Calculated properties

With r²SCAN, we obtain for HfMgO₃ (Pnma, orthorhombic) a bulk modulus of 180 GPa. With r2SCAN+rVV10, we obtain for TcBr2 (C2/m) a bulk modulus of 21 GPa.